Within hybrid DFT (HSE06), RbCdSbCl6 in P312 ((0001) plane strained biaxially by +2.4%) is found to have a unit cell dimension a of 7.101 Å, a lattice parameter c of 7.011 Å, a volumetric mass density of 2.887 g/cc, a ⟨d_NN⟩ of 2.748 Å, a minimum first-shell distance around Cl of 2.671 Å and a first-shell Cl bond distance (max.) of 2.673 Å. PbPaNS2 in P4/nmm was studied in r2SCAN+rVV10, where its cell volume per atom equals 19.8 A^3/atom. Within r2SCAN+rVV10, Cs2Ag2VTe4 in C222 is found to have a worst-axis ρ_0λ of 563 ×10⁻¹⁶ Ω m² and a spin polarization of the current of 100 %. Hf on Si's site next to a vacancy of N in beta-Si3N4 in P63/m was studied in hybrid DFT (HSE06), where its (3+/+) level relative to the valence band maximum equals 0.27 eV, its (3+/+) level's depth below the conduction band minimum equals 5.50 eV, its (+/0) level relative to the valence band maximum equals 2.15 eV, its (+/0) level's depth below the conduction band minimum equals 3.63 eV, its (0/-) level relative to the valence band maximum equals 2.94 eV and its (0/-) level's depth below the conduction band minimum equals 2.84 eV. Bi3O4F in R-3m was studied in hybrid DFT (HSE06), where its computed bandgap equals 3.35 eV. Within r2SCAN, from the Fermi surface, TiBi2H in R3m is found to have an average plasma frequency ω_p of 5.70 eV. Within DFT (r2SCAN), Ti4WCo5 in P4/mmm is found to have an unscreened Drude plasma energy of 3.67 eV, a lowest of the three principal unscreened plasma energies of 2.77 eV, a position of the lowest plasmon resonance of 16.38 eV, a solar absorptance of an opaque sample of 48 %, a luminous transmittance T_lum for a 10 nm thin film of 20 % and an energy width ΔE of the hyperbolic window of 0.00 eV. Within hybrid DFT (HSE06), MgVTeO6 in P-31c is found to have a computed bandgap of 2.71 eV.